First-principles data

Calculations on Co₃Fe (space group Pmmn) (2.5 GPa) with DFT (PBEsol) yield a distance from cobalt to the furthest atom in its first coordination sphere of 2.474 Å and a volumetric change of -1.134 %.